{"compound": "CuGeLa₃S₇", "space_group": "P6₃", "system": "point defect La_{Cu}, at the chemical potential limit most favorable to the defect", "method": "r²SCAN with HSE06 band edges", "ΔE_f(q = +2) with the Fermi energy at the VBM [eV]": -0.12}
{"compound": "As₄CdIn₄S", "space_group": "R3m", "system": "point defect Li_{Cd}, at the chemical potential limit most favorable to the defect", "method": "r²SCAN+rVV10 with HSE06 band edges", "ΔE_f(q = 0) with the Fermi energy at the VBM [eV]": 0.82, "ΔE_f(q = -1) with the Fermi energy at the VBM [eV]": 0.85}
{"compound": "CaP4O11", "space_group": "Cmce", "system": "interstitial Ca, in the growth that favours it most", "method": "r²SCAN with HSE06 band edges", "remark": "further charges may be stable", "ΔE_f(q = +2) with the Fermi energy at the VBM [eV]": -4.77, "ΔE_f(q = 0) with the Fermi energy at the VBM [eV]": 3.26}
{"compound": "CsTe₃TmZn", "space_group": "Cmcm", "system": "point defect V_{Tm}, at the chemical potential limit most favorable to the defect", "method": "r²SCAN+rVV10 with HSE06 band edges", "remark": "further charges may be stable", "ΔE_f(q = +1) with the Fermi energy at the VBM [eV]": 1.40, "ΔE_f(q = 0) with the Fermi energy at the VBM [eV]": 2.08, "ΔE_f(q = -1) with the Fermi energy at the VBM [eV]": 2.44, "ΔE_f(q = -2) with the Fermi energy at the VBM [eV]": 3.09, "ΔE_f(q = -3) with the Fermi energy at the VBM [eV]": 4.25}